Simulation summary

Nd2NCl3 in Pbcn, #60
functional: r²SCAN
electronic permittivity: 4.07
refractive index: 2.02
birefringence: 0.113
reflectance below the gap: 0.114
electronic polarisability: 17.6 Å³ per formula unit

caesium cadmium nitrite in R3, #146
functional: r²SCAN
mean Bader basin volume (Cs): 32.7 Å³
mean Bader basin volume (Cd): 15.1 Å³
mean Bader basin volume (N): 9.3 Å³
mean Bader basin volume (O): 14.4 Å³

K6Na3GaSb4 in P63/mmc, Sb vacancy, site 2a at 0 0 0
functional: r2SCAN+rVV10 with HSE06 band edges
remark: further charges may be stable
emission width at 300 K (hole capture at charge +1): 0.24 eV

NdBO3 in Pnma, (011) surface
functional: r²SCAN
surface energy: 0.92 J/m2

TiNb4Te2S6 in P6_3/mmc, #194, double counting: fixed, kelvin: 600
functional: PBEsol+DMFT at 600 K with a fixed double counting
magnetic ions' share of the states at the poorer edge of the gap by DMFT, taken as 0 if there is no gap or a wide band sets it: 0.00 %

MnTi3V2(PO4)6 in R3, #146
functional: r2SCAN+U
bulk over shear modulus: 2.11
longitudinal sound speed: 8.02 km/s
transverse sound speed: 4.32 km/s
mean sound speed: 4.82 km/s
Debye temperature: 622 K
minimum lattice thermal conductivity: 1.7 W/(m K)

hexagonal zinc thioindate in P-3m1, #164, electron transport
functional: r2SCAN+SOC
remark: The undoped crystal's own electrons and holes change the coefficient by 10 μV/K or more up to 10¹⁸ per cm³ at 600 K and up to 10¹⁹ at 900 K, and the second set's often at heavier doping and lower temperature too. Those values hang on the gap, and on giving electrons and holes the same relaxation time. r2SCAN usually makes a gap too narrow. HSE06 gives these bands a gap of 1.00 eV
Seebeck coefficient at 600 K (doping 1e+18 per cm³): -366 μV/K
Seebeck coefficient at 600 K (doping 1e+19 per cm³): -213 μV/K
Seebeck coefficient at 600 K (doping 1e+20 per cm³): -60 μV/K

Nb2FeNiSn2 in I-42d, #122
functional: r²SCAN
elastic constant (C11): 302 GPa
elastic constant (C12): 94.3 GPa
elastic constant (C13): 94.6 GPa
elastic constant (C33): 305 GPa
elastic constant (C44): 70.7 GPa
elastic constant (C66): 67.2 GPa

trilithium tantalate in C2/m, #12, at 300 K
functional: r²SCAN
cubic forces at classical thermal displacements percent of harmonic: 16
four phonon percent of heat carrying phonons scattering: 11
tunnelling percent of conductivity: 10

Pb4AlSb3O13 in R3m, #160
functional: r²SCAN
theoretical least direct gap: 2.21 eV
theoretical band gap with spin-orbit coupling: 1.47 eV

MgAl2Te2S2 in R-3m, #166
functional: diffusion Monte Carlo on cohesion (with LDA's fixed nodes)
cohesive energy by diffusion Monte Carlo: 3.90 eV per atom

LaPdSbO6 in P312, #149
functional: r²SCAN
formation energy: -1.91 eV/atom

NaBa4Pu3O12 in C2/m
functional: r2SCAN+U
volume: 16.5 Å³/atom

Sr3MnO5 in I4/mcm
functional: r2SCAN+U
bulk modulus: 90 GPa

Mg2TaN3 in Cmc2_1, #36, electron transport
functional: r2SCAN+SOC
Seebeck coefficient at 300 K (doping 1e+18 per cm³): -530 μV/K
Seebeck coefficient at 300 K (doping 1e+19 per cm³): -334 μV/K
Seebeck coefficient at 300 K (doping 1e+20 per cm³): -158 μV/K
Seebeck coefficient at 300 K (doping 1e+21 per cm³): -65 μV/K

Ni5Pt2Cu2 in C2/m
functional: r²SCAN
field gradient Vzz (Cu): -0.97 ×10²¹ V/m²
field gradient's asymmetry (Cu): 0.99
quadrupole coupling size (Cu): 5.14 MHz
highest NQR line (Cu): 2.96 MHz

ordered Ba0.5Ca0.5AuGe in P-3m1, #164
functional: r²SCAN
quadrupole coupling size (Ca): 1.61 MHz
highest NQR line (Ca): 0.345 MHz
field gradient Vzz (Ge): 8.63 ×10²¹ V/m²
field gradient's asymmetry (Ge): 0.00
quadrupole coupling size (Ge): 40.9 MHz
highest NQR line (Ge): 6.82 MHz

LiLa2S3 in C2/m, #12
functional: r²SCAN
bulk modulus: 56 GPa

(001) CaAg2IrF8 surface in P2/m, #10, outermost layer F, subsurface 2 Ag
functional: r²SCAN
work function: 6.91 eV

PdPt in Pmmn
functional: r²SCAN
interband ε2 (0.5 eV): 141
interband ε2 (0.75 eV): 66
interband ε2 (1 eV): 47
interband ε2 (1.25 eV): 36
interband ε2 (1.5 eV): 30
interband ε2 (2 eV): 20

O-ended PtCoO2(0001)–Rh(001) interface
functional: r2SCAN+rVV10
work of separation: 3.11 J/m²
work of adhesion (at most twice the metal's surface energy): 3.11 J/m²
contact angle: 89 degrees
spacing: 1.93 Å

ordered Zr0.5Ti0.5O2 in I4_1md, #109
functional: r²SCAN
bulk over shear modulus: 2.22
longitudinal sound speed: 8.58 km/s
transverse sound speed: 4.55 km/s
mean sound speed: 5.09 km/s
Debye temperature: 669 K
minimum lattice thermal conductivity: 1.9 W/(m K)

Fe3Ge in P63/mmc
functional: r²SCAN
magnetic moment: 1.93 μB/atom
experimental value: Fe3Ge (Ni3Sn type, P63/mmc): saturation moment per atom 1.43 μB

yttrium diselenide in P2_1/c, #14
functional: HSE06+SOC
undoped Seebeck coefficient (300 K): 481 μV/K
undoped Seebeck coefficient (600 K): 291 μV/K
undoped Seebeck coefficient (900 K): 224 μV/K

AuRhS2 in P2/c, #13
functional: r²SCAN
distance to the next valence band: 0.79 eV

Hf2N2Se in P6_3/mmc, #194, N antisite on the Se site (N_Se), in the growth that favours it most
functional: r2SCAN with HSE06 band edges
formation energy with Fermi level at valence band top (charge 0): 3.02 eV
formation energy with Fermi level at valence band top (charge -1): 3.03 eV

ScZrAl in P4/nmm, #129
functional: r²SCAN
absorption of a small sphere in water (400 to 700 nm): 17 μm²/μm³
absorption of a small sphere in water (700 to 1350 nm): 5.5 μm²/μm³

La4NiIr in C2/m, #12
functional: r²SCAN
elastic constant (C11): 20.6 GPa
elastic constant (C12): 17.4 GPa
elastic constant (C13): 17.3 GPa
elastic constant (C22): 57.6 GPa
elastic constant (C23): 36.8 GPa
elastic constant (C33): 53.5 GPa

SrMg2PtGe in I4mm, #107
functional: r²SCAN
quadrupole coupling size (Mg): 4.31 MHz
highest NQR line (Mg): 1.23 MHz
field gradient Vzz (Ge): 4.42 ×10²¹ V/m²
field gradient's asymmetry (Ge): 0.00
quadrupole coupling size (Ge): 21.0 MHz
highest NQR line (Ge): 3.49 MHz

BaLa2GeN4 in Cmcm, #63
functional: r2SCAN shifted to the HSE06 gap
theoretical onset above band gap: 0.60 eV
onset of direct absorption at 10 per μm: 2.81 eV
direct absorption at 589 nm: 1.6 per μm
efficiency of an ideal solar cell 0.5 μm thick by direct absorption: 14.3 %

TaMnCo in Imma, #74
functional: r²SCAN
colour CIELAB (L*): 82
colour CIELAB (a*): 0.00
colour CIELAB (b*): 2
colour CIELAB (C*): 2

AgAu4Ga2 in C2/m, #12
functional: r²SCAN
field gradient Vzz (Ag): 3.69 ×10²¹ V/m²
field gradient Vzz (Ga): 8.25 ×10²¹ V/m²
field gradient's asymmetry (Ga): 0.42
quadrupole coupling size (Ga): 34.1 MHz
highest NQR line (Ga): 17.6 MHz